Simulation summary

[DFT-r2SCAN] Sc5Ir4Ag (space group P4/mmm): wavelength at the reflectance minimum = 400 nm, dip reflectance = 30 %
[DFT-r2SCAN] Ga3La2Si (space group Pmm2): wavelength at the reflectance minimum = 480 nm, dip reflectance = 41 %
[r²SCAN+rVV10] BaLa5Se6 (space group C2/m): wavelength at the reflectance minimum = 430 nm, dip reflectance = 7 %
[DFT-r2SCAN] V4Cr (space group R-3m): wavelength at the reflectance minimum = 600 nm, dip reflectance = 53 %
[DFT-r2SCAN] Mg2Ni3P (space group P63/mmc): wavelength at the reflectance minimum = 550 nm, dip reflectance = 45 %
[r²SCAN+rVV10] La4NTeSe2 (space group Cmcm): wavelength at the reflectance minimum = 540 nm, dip reflectance = 17 %
[DFT-r2SCAN] HfIn2Nb (space group P4/mmm): wavelength at the reflectance minimum = 450 nm, dip reflectance = 42 %
[r²SCAN+rVV10] C20H20F6O4PS12 (space group P-1): wavelength at the reflectance minimum = 660 nm, dip reflectance = 8 %
[DFT-r2SCAN] Al3Cu2IrY3 (space group P-62m): wavelength at the reflectance minimum = 460 nm, dip reflectance = 42 %
[DFT-r2SCAN] Ba3C3N3Ni (space group P63/m): wavelength at the reflectance minimum = 390 nm, dip reflectance = 10 %
[DFT-r2SCAN] AgBaSrZn (space group F-43m): wavelength at the reflectance minimum = 520 nm, dip reflectance = 39 %
[DFT-r2SCAN] ordered Hf0.25Ti0.75Mn (space group P4/mmm): wavelength at the reflectance minimum = 520 nm, dip reflectance = 37 %
[DFT-r2SCAN] BiTaTi2 (space group P4/mmm): wavelength at the reflectance minimum = 600 nm, dip reflectance = 51 %
[DFT-r2SCAN] LaPt2Si3 (space group I4/mmm): wavelength at the reflectance minimum = 510 nm, dip reflectance = 40 %
[DFT-r2SCAN] BaMn2Sn2 (space group I4/mmm): wavelength at the reflectance minimum = 490 nm, dip reflectance = 44 %
[DFT-r2SCAN] YNi3AlB (space group P6/mmm): wavelength at the reflectance minimum = 450 nm, dip reflectance = 36 %
[DFT-r2SCAN] Ni6CuAl5 (space group Immm): wavelength at the reflectance minimum = 450 nm, dip reflectance = 36 %
[DFT-r2SCAN] Hf2Rh3Sn (space group P-3m1): wavelength at the reflectance minimum = 520 nm, dip reflectance = 37 %
[r²SCAN+rVV10] TaTe4Ti (space group C2/m): wavelength at the reflectance minimum = 560 nm, dip reflectance = 29 %
[DFT-r2SCAN] LaMgP2Pd2 (space group P-3m1): wavelength at the reflectance minimum = 630 nm, dip reflectance = 31 %
[DFT-r2SCAN] Rh4AsP (space group R-3m): wavelength at the reflectance minimum = 410 nm, dip reflectance = 34 %
[DFT-r2SCAN] Sb2ZnZr5 (space group I4/mcm): wavelength at the reflectance minimum = 400 nm, dip reflectance = 37 %
[DFT-r2SCAN] C3N2NbTi4 (space group R-3m): wavelength at the reflectance minimum = 560 nm, dip reflectance = 29 %
[DFT-r2SCAN] Co2Mg3P2 (space group Cmcm): wavelength at the reflectance minimum = 410 nm, dip reflectance = 36 %
[DFT-r2SCAN] AlPV6 (space group Pm-3): wavelength at the reflectance minimum = 520 nm, dip reflectance = 56 %
[DFT-r2SCAN] LaPSc (space group P4/nmm): wavelength at the reflectance minimum = 430 nm, dip reflectance = 30 %
[DFT-r2SCAN] Cu3Au-type Ir3V: wavelength at the reflectance minimum = 610 nm, dip reflectance = 65 %
[DFT-r2SCAN] Ga4NiPdSr2 (space group Amm2): wavelength at the reflectance minimum = 460 nm, dip reflectance = 41 %
[DFT-r2SCAN] Ir2NiW (space group I4/mmm): wavelength at the reflectance minimum = 540 nm, dip reflectance = 54 %
[DFT-r2SCAN] NiPW (space group P-62m): wavelength at the reflectance minimum = 580 nm, dip reflectance = 45 %
[DFT-r2SCAN] BaNi3 (space group P63/mmc): wavelength at the reflectance minimum = 480 nm, dip reflectance = 47 %
[DFT-r2SCAN] AgAl4Cu3Y2 (space group P-4m2): wavelength at the reflectance minimum = 520 nm, dip reflectance = 39 %